r2SCAN+rVV10 with HSE06 band edges run on trigonal BiSiTe3 [P-31m], I_{Te} defect finished: (-/+) level relative to the valence band maximum = 0.96 eV, (-/+) level's depth below the conduction band minimum = 0.21 eV
r2SCAN+rVV10 run on rhombohedral Rb6CaCl8 [R-3] finished: Ca–Cl nearest-neighbor distance = 2.74 Å, Rb–Cl nearest-neighbor distance = 3.25 Å